{"formula": "Pt5Te6(0001) slab", "sg": "R-3m", "xc": "r²SCAN+D4", "E_surf [J m-2]": 0.30}
{"formula": "Cs2TlCd2F7", "sg": "I4/mmm", "xc": "r²SCAN", "EFG tensor eigenvalue Vzz for Cs [×10²¹ V/m²]": -2.01, "quadrupole asymmetry parameter for cesium": 0.00, "unsigned quadrupole coupling constant (QCC) of Cs [MHz]": 0.167, "highest nuclear quadrupole resonance frequency of cesium [MHz]": 0.036, "EFG tensor eigenvalue Vzz for Tl [×10²¹ V/m²]": 0.37, "quadrupole asymmetry parameter for thallium": 0.00}